{"formula": "Cs2KIrO6", "sg": "Fm-3m", "xc": "DFT (r2SCAN)", "cell volume (40 atoms) [Å³]": 725.6}
{"formula": "SrPbGeO4", "sg": "P212121", "xc": "PET-MAD-S 1.6 (machine-learned potential)", "unit cell volume (28 atoms) [Å³]": 439.1, "volume per atom [Å³]": 15.68}
{"formula": "Hf5NbRu6", "sg": "Immm", "xc": "DFT (r2SCAN)", "unit cell volume [Å³]": 399.5, "number of atoms in the cell": 24}
{"formula": "Ti2Pt6Cu3Ag", "sg": "Cm", "xc": "PET-OMAD-S (machine-learned potential)", "volume of the unit cell [Å³]": 339.9, "number of atoms in the cell": 24, "volume per atom [Å³]": 14.16}
{"formula": "LaYScAlO6", "sg": "P4_2", "xc": "DFT (r2SCAN)", "unit cell volume [Å³]": 468.8, "number of atoms in the cell": 40}
{"formula": "Ca3Sc8ThO16", "sg": "P2_1", "xc": "DFT (r2SCAN)", "cell volume (56 atoms) [Å³]": 669.2}
{"formula": "Ge5S2Se2Te", "sg": "R3m", "xc": "PET-OMat-S (machine-learned potential)", "unit cell volume (hexagonal axes) [Å³]": 710.1, "number of formula units Z": 3}
{"formula": "SnMoSe3Te", "sg": "Pm", "xc": "DFT-LDA", "cell volume (Z = 1) [Å³]": 141.9}
{"formula": "ordered HgGe0.5Si0.5P2", "sg": "I-4", "xc": "DFT (r2SCAN)", "volume of the unit cell [Å³]": 348.2, "number of atoms in the cell": 16}
{"formula": "LuOBr", "sg": "P4/nmm", "xc": "rVV10", "unit cell volume [Å³]": 120.0, "number of atoms in the cell": 6}
{"formula": "Sb2SeTe2", "sg": "P-1", "xc": "HSE06+D3", "cell volume V (15 atoms) [Å³]": 458.0}
{"formula": "NaYAsBr", "sg": "R3m", "xc": "DFT (r2SCAN)", "unit cell volume (hexagonal axes, Z = 3) [Å³]": 326.6}
{"formula": "Mo2N", "sg": "R-3m", "xc": "hybrid DFT (HSE06)", "cell volume V (hexagonal axes) [Å³]": 105.4, "number of formula units Z": 3, "volume per atom [Å³]": 11.71}
{"formula": "KGeTaS5", "sg": "P-1", "xc": "r2SCAN+rVV10", "cell volume V (16 atoms) [Å³]": 385.9, "volume per atom [Å³]": 24.12}
{"formula": "Ba5Bi2O2", "sg": "Cc", "xc": "r2SCAN+rVV10", "cell volume V (Z = 4) [Å³]": 1280}
{"formula": "CsAlSe2", "sg": "C2/c", "xc": "DFT (r2SCAN)", "unit-cell volume (Z = 4) [Å³]": 557.0}